Calculated properties

With DFT-r2SCAN, we obtain for hexagonal Ba3BO3As (0001) (space group P6_3/mmc, no. 194) (top layer half a plane of As, then Ba) a Δz of surface As (positive away from the slab center) of -0.34 Å.